We ran DFT (r2SCAN) on tetragonal MnNi2Pt in P4/mmm, tetragonal and found that its magnitude of e²qQ/h at the Ni site is 7.72 MHz and its highest ν_NQR(Ni) is 3.96 MHz.

When Sr3AgIn in Cmcm is calculated with DFT (r2SCAN), the closest Sr–In contact distance is 3.38 Å and the closest Sr–Ag contact distance is 3.40 Å.

We ran DFT (r2SCAN) on SrNpO2(SeO3)2 in P-1 and found that its energy above hull (E_hull) is 0.0 meV/atom, its energy of cohesion is 4.91 eV/atom, its mass per unit volume is 5.16 g/cm^3 and its heat of formation with spin-orbit effects included is -2.086 eV/atom.

When Mg31ZnO32 in Pm-3m is calculated with r2SCAN shifted to the HSE06 gap, the E_onset (direct absorption, α = 10/μm) is 6.90 eV, the direct-transition absorption coefficient α(589 nm) is 0.00 per μm and the ideal PCE at 0.5 μm absorber thickness (direct transitions only) is 0.0 %.

When cubic TiRuRhAl in F-43m, cubic is calculated with hybrid DFT (HSE06), the electronic dielectric constant is 33.9, the index of refraction is 5.82, the n_max − n_min is 0.000, the R (below Eg) is 0.500 and the clamped-ion polarisability is 12.1 Å³ per formula unit.

We ran DFT (r2SCAN) on AlRhF6 in R-3 and found that its energy above hull (E_hull) is 40 meV/atom, its energy of cohesion is 4.59 eV/atom and its mass per unit volume is 4.56 g/cm^3.

We ran DFT (r2SCAN) on orthorhombic AgGa4 in Imma, orthorhombic and found that its R(450 nm) is 82 %, its R(550 nm) is 83 %, its R(633 nm) is 84 % and its R(650 nm) is 85 %.

When orthorhombic HfFeAl3 in Pnma, orthorhombic is calculated with DFT (r2SCAN), the largest on-site spin moment (sphere-integrated) is 1.73 μB and the ΔE (lowest non-altermagnetic order minus lowest altermagnetic order) is -53 meV per magnetic atom.